Calculated properties

formula, symmetry, functional, result
AgLiNaAs, F-43m, DFT (LDA), unit cell volume 264.1 Å³; number of formula units Z 4
WO3, Imm2, DFT (r2SCAN), cell volume 217.9 Å³; number of atoms in the cell 16
C12H4Br4Se2S4, P-1, r2SCAN+rVV10, volume of the conventional unit cell (Z = 1) 419.3 Å³; volume per atom 16.13 Å³
W2HgSmO8, P-1, r2SCAN+rVV10, volume of the unit cell (Z = 2) 371.0 Å³; volume per atom 15.46 Å³
MgScCl4, P2/m, r2SCAN+rVV10, unit cell volume (12 atoms) 271.7 Å³; volume per atom 22.64 Å³
Sc5Si3, P63/mcm, SCAN, cell volume 312.3 Å³; number of formula units Z 2
La2Se3, R-3m, DFT (LDA), volume of the conventional unit cell (hexagonal axes) 470.0 Å³; number of formula units Z 3
AlGaYN3, P63mc, PET-MAD-S 1.6 (machine-learned potential), volume of the conventional unit cell (Z = 2) 158.3 Å³
VZrI6, R3, r2SCAN+rVV10, "volume of the conventional unit cell (hexagonal axes, Z = 3) 877.0 Å³; volume per atom 36.54 Å³"
Ni2Lu2I, P63/mmc, DFT (r2SCAN), unit cell volume (10 atoms) 221.6 Å³
Co2PAs, P-6m2, DFT-PBEsol, unit cell volume (4 atoms) 49.51 Å³
Bi2Ba4Te, I-42d, r2SCAN+rVV10, cell volume V (Z = 4) 1173 Å³